Simulation summary

| formula | symmetry | case | method | remark | result |
|---|---|---|---|---|---|
| Ag₂GeO₃ (silver metagermanate) | Cmc2₁, orthorhombic | conduction electrons | HSE06+SOC | - | highest power factor over relaxation time (300 K) 2.5 ×10¹⁰ W/(m K² s); highest power factor over relaxation time (600 K) 6.9 ×10¹⁰ W/(m K² s); highest power factor over relaxation time (900 K) 13 ×10¹⁰ W/(m K² s) |
| barium zinc antimonide BaZn₂Sb₂ | Pnma, orthorhombic | p-type carriers | HSE06+SOC | - | highest power factor over relaxation time (300 K) 3.2 ×10¹⁰ W/(m K² s); highest power factor over relaxation time (600 K) 10 ×10¹⁰ W/(m K² s); highest power factor over relaxation time (900 K) 19 ×10¹⁰ W/(m K² s) |
| Cd3O2S | Cc | holes | r2SCAN+SOC | The undoped crystal's own electrons and holes change the coefficient by 10 μV/K or more up to 10¹⁹ per cm³ at 600 K and up to 10²⁰ at 900 K, and the second set's often at heavier doping and lower temperature too. Those values, of which some even have their sign reversed, hang on the gap, and on giving electrons and holes the same relaxation time. r2SCAN usually makes a gap too narrow. HSE06 gives these bands a gap of 1.14 eV | highest power factor over relaxation time (with a coefficient of at least 100 microvolt per K, 300 K) 11 ×10¹⁰ W/(m K² s) |
| calcium silver palladium fluoride CaAg₂PdF₆ | C2/m, monoclinic | p-type carriers | HSE06+SOC | The holes are so heavy that they may hop rather than move in bands, which the calculation assumes | highest power factor over relaxation time (300 K) 12 ×10¹⁰ W/(m K² s); highest power factor over relaxation time (600 K) 16 ×10¹⁰ W/(m K² s); highest power factor over relaxation time (900 K) 16 ×10¹⁰ W/(m K² s) |
| potassium silver niobium sulfide K₂AgNbS₄ | Fddd, orthorhombic | conduction electrons | r2SCAN+SOC | - | highest power factor over relaxation time (300 K) 13 ×10¹⁰ W/(m K² s); highest power factor over relaxation time (600 K) 15 ×10¹⁰ W/(m K² s); highest power factor over relaxation time (900 K) 16 ×10¹⁰ W/(m K² s) |
| ZnInAsSe | R3m, rhombohedral | p-type carriers | HSE06+SOC | - | highest power factor over relaxation time (300 K) 4.6 ×10¹⁰ W/(m K² s); highest power factor over relaxation time (600 K) 15 ×10¹⁰ W/(m K² s); highest power factor over relaxation time (900 K) 30 ×10¹⁰ W/(m K² s) |
| InGeO₃ | C2/c, monoclinic | conduction electrons | r2SCAN+SOC | - | highest power factor over relaxation time (300 K) 9.0 ×10¹⁰ W/(m K² s); highest power factor over relaxation time (600 K) 21 ×10¹⁰ W/(m K² s); highest power factor over relaxation time (900 K) 29 ×10¹⁰ W/(m K² s) |
| zirconium nickel gallium antimonide Zr₂Ni₂GaSb | I-42d, tetragonal | p-type carriers | r2SCAN+SOC | The undoped crystal's own electrons and holes change the coefficient by 10 μV/K or more up to 10¹⁸ per cm³ at 600 K and up to 10²⁰ at 900 K, and the second set's often at heavier doping and lower temperature too. Those values, of which some even have their sign reversed, hang on the gap, and on giving electrons and holes the same relaxation time. HSE06 gives these bands a gap of 0.71 eV | highest power factor over relaxation time (300 K) 25 ×10¹⁰ W/(m K² s); highest power factor over relaxation time (600 K) 45 ×10¹⁰ W/(m K² s); highest power factor over relaxation time (900 K) 51 ×10¹⁰ W/(m K² s) |
| CuIrSiS₄ | Imma, orthorhombic | conduction electrons | r2SCAN+SOC | - | highest power factor over relaxation time (300 K) 14 ×10¹⁰ W/(m K² s); highest power factor over relaxation time (600 K) 43 ×10¹⁰ W/(m K² s); highest power factor over relaxation time (900 K) 69 ×10¹⁰ W/(m K² s) |
| BaYSe₂F | P4/mmm, tetragonal | conduction electrons | HSE06+SOC | - | highest power factor over relaxation time (300 K) 3.6 ×10¹⁰ W/(m K² s); highest power factor over relaxation time (600 K) 12 ×10¹⁰ W/(m K² s); highest power factor over relaxation time (900 K) 25 ×10¹⁰ W/(m K² s) |
| Sr₂YTaO₆ (strontium yttrium tantalate) | P2₁/c, monoclinic | conduction electrons | r2SCAN+SOC | - | highest power factor over relaxation time (with a coefficient of at least 100 microvolt per K, 300 K) 13 ×10¹⁰ W/(m K² s) |
| Ag₂Al₂Se₃S | C2, monoclinic | p-type carriers | r2SCAN+SOC | - | highest power factor over relaxation time (300 K) 22 ×10¹⁰ W/(m K² s); highest power factor over relaxation time (600 K) 34 ×10¹⁰ W/(m K² s); highest power factor over relaxation time (900 K) 37 ×10¹⁰ W/(m K² s) |